DFT results

Y3PdNiCuAl3 (P-6) by DFT-PBEsol -> unit cell volume 166.9 Å³, number of atoms in the cell 9
Pt2Se3S (P-3m1) by r2SCAN+D3(BJ) -> volume of the unit cell (12 atoms) 245.9 Å³